## Ba2ZnSn [P21/m, #11]
r2SCAN results
ratio of absorption cross-section to particle volume for a small sphere suspended in water at wavelengths of 400 to 700 nm: 21 μm²/μm³
ratio of absorption cross-section to particle volume for a small sphere suspended in water at wavelengths of 700 to 1350 nm: 5.7 μm²/μm³